First-principles data

1. HfZr₂Ru₅Si₂ (P4/mbm, no. 127): r²SCAN Drude plasma energy ħΩ_p 1.51 eV, Fermi-surface rms average of v_F 2.86 ×10⁵ m/s, ρ_0λ product 68.0 ×10⁻¹⁶ Ω m², lowest free-carrier plasma energy 1.22 eV, maximum plasma frequency 1.96 eV, ρλ along the most favorable axis 38.7 ×10⁻¹⁶ Ω m²
2. ScIrAl (Pnma): r²SCAN Drude plasma energy ħΩ_p 3.09 eV, Fermi-surface rms average of v_F 3.15 ×10⁵ m/s, ρ_0λ product 17.2 ×10⁻¹⁶ Ω m², lowest free-carrier plasma energy 2.51 eV, maximum plasma frequency 3.48 eV, ρλ along the most favorable axis 14.1 ×10⁻¹⁶ Ω m²